Calculated properties

Compound; Space group; Theory; Result
vacancy-ordered double perovskite ZrCs2Br6; -; r2SCAN+D3(BJ); volume of the conventional unit cell (Z = 4) 1275 Å³
tetragonal Hf2CaBaO6; P4/mmm; r²SCAN; "volume of the conventional unit cell 140.8 Å³; number of formula units Z 1"
rhombohedral AuRuF6; R-3m; SevenNet-0 (machine-learned potential); volume of the conventional unit cell (hexagonal axes, Z = 3) 317.0 Å³
tetragonal Rh14FeCr; P4/mmm; r²SCAN; "volume of the conventional unit cell (16 atoms) 217.9 Å³; volume per atom 13.62 Å³"
orthorhombic NbTa2VC4; Cmmm; HSE06; "volume of the conventional unit cell 168.0 Å³; number of formula units Z 2; volume per atom 10.50 Å³"
tetragonal Hf2Ge; I4/mcm; SevenNet-l3i5 (machine-learned potential); volume of the conventional unit cell (Z = 4) 233.4 Å³
SrMn2Sb2; I41md; HSE06; "volume of the conventional unit cell 583.0 Å³; number of formula units Z 4"
trigonal InBN2; P3m1; MACE-MPA-0 (machine-learned potential); volume of the conventional unit cell (Z = 1) 42.49 Å³
monoclinic NbInSr2N4; C2/m; PET-MAD-S 1.6+D3(BJ) (machine-learned potential); volume of the conventional unit cell (Z = 2) 223.2 Å³
tetragonal SnSc4Se3; P4/nmm; r2SCAN+rVV10; "volume of the conventional unit cell 343.4 Å³; number of atoms in the cell 16"
hexagonal SnWS2Se2; P-6m2; PBE+D3(BJ); "volume of the conventional unit cell (Z = 1) 124.8 Å³; volume per atom 20.80 Å³"
monoclinic Hf2Al2O7; C2/m; MACE-MPA-0 (machine-learned potential); "volume of the conventional unit cell (22 atoms) 280.2 Å³; volume per atom 12.74 Å³"
BaSrZn; F-43m; rSCAN; volume of the conventional unit cell (12 atoms) 518.0 Å³
monoclinic Sc2Cd3SiO8; Cm; LDA; "volume of the conventional unit cell 343.2 Å³; number of formula units Z 2; volume per atom 12.26 Å³"
rhombohedral Co2SrGeO6; R-3c; r2SCAN+U; volume of the conventional unit cell (hexagonal axes, 60 atoms) 732.0 Å³
HfIr; P4/mmm; r2SCAN-L; "volume of the conventional unit cell (2 atoms) 34.82 Å³; volume per atom 17.41 Å³"
orthorhombic GaAgPt2; Fmmm; GGA-PBEsol; "volume of the conventional unit cell 241.2 Å³; number of formula units Z 4"
tetragonal AuSrTeF; P4/nmm; HSE06; "volume of the conventional unit cell 180.0 Å³; number of formula units Z 2; volume per atom 22.49 Å³"
monoclinic W3NbGe2Si6; Cm; GGA-PBEsol; volume of the conventional unit cell (24 atoms) 336.6 Å³
hexagonal Sn4Rh6YLa; P6/mmm; GGA-PBE; "volume of the conventional unit cell (12 atoms) 242.5 Å³; volume per atom 20.21 Å³"
monoclinic ZrHfSr2O6; P21/c; GGA-PBE; "volume of the conventional unit cell 280.9 Å³; number of atoms in the cell 20"
trigonal Cu2AsCl; P3m1; GGA-PBE; "volume of the conventional unit cell 77.15 Å³; number of atoms in the cell 4"
orthorhombic ZnInTlSiTe4; I222; LDA; volume of the conventional unit cell (Z = 2) 436.7 Å³
hexagonal LaC8; P6/mmm; r2SCAN+rVV10; "volume of the conventional unit cell (9 atoms) 101.2 Å³; volume per atom 11.24 Å³"
orthorhombic Ti2Hf4SiGe3; Amm2; r2SCAN+D3(BJ); "volume of the conventional unit cell 348.9 Å³; number of atoms in the cell 20"
K3F2Br; Immm; r²SCAN; "volume of the conventional unit cell 302.5 Å³; number of formula units Z 2"
Sn2ZrTiS4Se4; C2/m; r2SCAN+D3(BJ)-ATM; volume of the conventional unit cell (24 atoms) 575.4 Å³
rhombohedral Cd2PbBr6; R-3m; r2SCAN+rVV10; volume of the conventional unit cell (hexagonal axes, 27 atoms) 827.3 Å³
AgSnTlS3; Cmcm; MS-B86bl; "volume of the conventional unit cell (24 atoms) 596.5 Å³; volume per atom 24.85 Å³"
orthorhombic Al5Nb3; Fmm2; HSE06; "volume of the conventional unit cell (32 atoms) 533.3 Å³; volume per atom 16.67 Å³"
tetragonal Ni6TaSi; P4/mmm; GGA-PBEsol; "volume of the conventional unit cell 89.28 Å³; number of atoms in the cell 8; volume per atom 11.16 Å³"
triclinic V2CuO6; P-1; HSE06; volume of the conventional unit cell (Z = 1) 118.3 Å³